Calculated properties

Sr3Ag2 (R-3) by phonons alone in r2SCAN, at 300 K → electron mean free path λ at 300 K (r2SCAN, with any SOC correction) 7.8 nm, resistivity due to electron-phonon scattering at 300 K 41.70 μΩ cm
Sc8N5 (R-3m) by phonons alone in r2SCAN, at 300 K → electron mean free path λ at 300 K (r2SCAN, with any SOC correction) 6.4 nm, intrinsic (phonon-limited) resistivity ρ_e-ph at T = 300 K (r²SCAN plus SOC correction, if any) 34.92 μΩ cm
B2 ScCd by phonons alone in r2SCAN, at 300 K → electron mean free path λ at 300 K (r2SCAN, with any SOC correction) 6.7 nm, resistivity due to electron-phonon scattering at 300 K 18.29 μΩ cm
RuO3 (P6_322) by phonons alone in r2SCAN, at 300 K → electron mean free path λ at 300 K (r2SCAN, with any SOC correction) 7.1 nm, intrinsic (phonon-limited) resistivity ρ_e-ph at T = 300 K (r²SCAN plus SOC correction, if any) 38.64 μΩ cm
Hf2Si (I4/mcm) by the Boltzmann equation for a metal (on r2SCAN's electron-phonon coupling, with PBEsol's spin-orbit correction) → electron mean free path λ at 300 K (r2SCAN, with any SOC correction) 10.1 nm, resistivity due to electron-phonon scattering at 300 K 24.37 μΩ cm, electrical resistivity of a square nanowire 8 nm wide at 300 K (r2SCAN, with any SOC correction) 23.0 μΩ cm, Drude relaxation time at 300 K (r2SCAN, with any spin-orbit correction) 16.7 fs, ρ_max/ρ_min over directions (r2SCAN, SOC-corrected where applicable) 2.38, r2SCAN electron-phonon resistivity at 300 K in the lowest-resistivity direction, including any SOC correction 14.95 μΩ cm
Na2Ca2N (R-3m) by phonons alone in r2SCAN, at 300 K → electron mean free path λ at 300 K (r2SCAN, with any SOC correction) 32.9 nm, intrinsic (phonon-limited) resistivity ρ_e-ph at T = 300 K (r²SCAN plus SOC correction, if any) 6.49 μΩ cm
Na4Pd2O (I4/mmm) by phonons alone in r2SCAN, at 300 K → electron mean free path λ at 300 K (r2SCAN, with any SOC correction) 23.2 nm, intrinsic (phonon-limited) resistivity ρ_e-ph at T = 300 K (r²SCAN plus SOC correction, if any) 9.40 μΩ cm